Simulation summary

## cubic In$_2$O$_3$
r2SCANh results
volume of the conventional unit cell: 1038 Å³
number of formula units Z: 16

## CuSrF$_4$ (Pnma)
r2SCAN results
volume of the conventional unit cell (24 atoms): 316.3 Å³

## Ga$_3$Ba$_2$Ge (P6/mmm)
r2SCAN results
volume of the conventional unit cell: 339.0 Å³
number of formula units Z: 2

## RhFe$_2$Ta (P4/mmm)
r2SCAN results
volume of the conventional unit cell (Z = 8): 437.1 Å³

## Sn$_2$Zn$_2$SeTe$_3$ (R3m)
rev-vdW-DF2 results
volume of the conventional unit cell (hexagonal axes, 24 atoms): 655.9 Å³

## Ba$_3$SSe$_2$ (P-3m1)
MACE-MPA-0 (machine-learned potential) results
volume of the conventional unit cell (6 atoms): 215.9 Å³

## matlockite-type BaFCl (P4/nmm)
PBEsol results
volume of the conventional unit cell: 136.5 Å³
number of formula units Z: 2

## ReNaO$_4$ (I4$_1$/a)
PBEsol results
volume of the conventional unit cell (Z = 4): 334.5 Å³
volume per atom: 13.94 Å³

## GaZn$_2$AgTe$_4$ (P-42m)
r2SCAN+rVV10 results
volume of the conventional unit cell (Z = 1): 233.0 Å³

## Au$_5$RhSc$_6$ (Cmmm)
r2SCAN results
volume of the conventional unit cell: 454.8 Å³
number of atoms in the cell: 24
volume per atom: 18.95 Å³

## Nb$_2$TaCN$_2$ (P-3m1)
r2SCAN results
volume of the conventional unit cell: 65.59 Å³
number of formula units Z: 1

## HfInZnN$_3$ (Cc)
r2SCAN results
volume of the conventional unit cell: 339.1 Å³
number of formula units Z: 4

## Al$_4$Zn$_4$Mg$_3$Cu$_5$LiSe$_{16}$ (P1)
r2SCAN results
volume of the conventional unit cell: 733.9 Å³
number of atoms in the cell: 33

## Na2Co5O10 (P1)
r2SCAN+U+rVV10 results
volume of the conventional unit cell: 187.5 Å³
number of atoms in the cell: 17
volume per atom: 11.03 Å³

## Na3CuFe2O6 (C2/m)
r2SCAN+U results
volume of the conventional unit cell: 250.3 Å³
number of atoms in the cell: 24

## CaAgAuGeS4 (C2)
PET-OMAD-S+D3(BJ) (machine-learned potential) results
volume of the conventional unit cell: 327.0 Å³
number of formula units Z: 2

## NiPdCs$_4$As$_4$ (C2/m)
WC results
volume of the conventional unit cell: 634.9 Å³
number of formula units Z: 2
volume per atom: 31.75 Å³

## SrSiF (R-3m)
HSE06 results
volume of the conventional unit cell (hexagonal axes, 18 atoms): 362.6 Å³
volume per atom: 20.14 Å³

## Ag2CdSiTe4 (I-42m)
HSE06+D3 results
volume of the conventional unit cell (16 atoms): 478.9 Å³

## Sr2AuP (Fm-3m)
SOGGA results
volume of the conventional unit cell: 403.2 Å³
number of atoms in the cell: 16
volume per atom: 25.20 Å³

## GaInP$_2$ (Cm)
PBE results
volume of the conventional unit cell: 563.4 Å³
number of formula units Z: 6

## MgCuO2 (P4mm)
rev-vdW-DF2 results
volume of the conventional unit cell: 157.2 Å³
number of atoms in the cell: 12
volume per atom: 13.10 Å³

## Hf8C5 (R-3m)
SevenNet-l3i5 (machine-learned potential) results
volume of the conventional unit cell (hexagonal axes): 605.4 Å³
number of atoms in the cell: 39

## LiGaTe2 (R3m)
PBE results
volume of the conventional unit cell (hexagonal axes, Z = 3): 367.5 Å³
volume per atom: 30.63 Å³

## Rh$_2$RuCo (Pmmm)
r2SCAN results
volume of the conventional unit cell: 52.28 Å³
number of formula units Z: 1
volume per atom: 13.07 Å³

## Ta3ZnSi5 (C2)
LDA results
volume of the conventional unit cell (18 atoms): 256.7 Å³

## AlSrGeH (P3m1)
r2SCAN+rVV10 results
volume of the conventional unit cell (Z = 1): 76.72 Å³

## Li3YSc2Si3 (Amm2)
PBE results
volume of the conventional unit cell: 324.5 Å³
number of formula units Z: 2
volume per atom: 18.03 Å³

## NbTaLu$_2$O$_8$ (I-4)
SevenNet-l3i5 (machine-learned potential) results
volume of the conventional unit cell (24 atoms): 290.3 Å³

## Li$_2$RbCsBr$_4$ (Imm2)
LDA results
volume of the conventional unit cell: 476.9 Å³
number of formula units Z: 2

## AlB$_2$As$_3$ (P-6m2)
PBE+D3(BJ) results
volume of the conventional unit cell (Z = 2): 210.3 Å³

## Ga$_2$Au$_2$HfBa (P-6m2)
SCAN+rVV10 results
volume of the conventional unit cell (Z = 1): 132.5 Å³